When Sr2Ag2TeSBr2 in Imma is calculated with HSE06, the cell volume (Z = 4) is 865.1 Å³ and the volume per atom is 27.03 Å³.